- ordered Zr₀.₂₅Ti₀.₇₅Re₂ [#156]: PET-OMat-S (machine-learned potential) unit cell volume 200.4 Å³, number of atoms in the cell 12
- chalcopyrite MgGeAs₂: DFT-PBE unit cell volume (16 atoms) 408.2 Å³
- SrCa2Zn2 [P4/mbm]: DFT-r2SCAN volume of the conventional unit cell (10 atoms) 304.8 Å³
- LuRh₃B₂ [#191]: DFT-r2SCAN unit cell volume 77.16 Å³, number of formula units Z 1
- TiAg [#164]: EAM (force field) unit-cell volume 70.65 Å³, number of formula units Z 2
- YWN₃ [#161]: PET-OMat-S+D3(BJ) (machine-learned potential) conventional cell volume (hexagonal axes) 363.8 Å³, number of atoms in the cell 30
- Li₃Au₃Sn₂ [#115]: DFT-r2SCAN unit cell volume (8 atoms) 141.7 Å³, volume per atom 17.71 Å³
- Bi₃Sb₂Se₂ [#12]: PET-OMAD-S (machine-learned potential) conventional cell volume 435.3 Å³, number of formula units Z 2, volume per atom 31.09 Å³
- CrNi3 [I4/mmm]: DFT-r2SCAN unit-cell volume 87.28 Å³, number of formula units Z 2
- PON [#17]: DFT-r2SCAN cell volume 151.4 Å³, number of atoms in the cell 12
- V₃Ag₃B [#227]: DFT-PBE cell volume (112 atoms) 1689 Å³
- Sr4Mg2SbAs3 [Cm]: PET-OMat-S (machine-learned potential) volume of the unit cell 614.2 Å³, number of formula units Z 2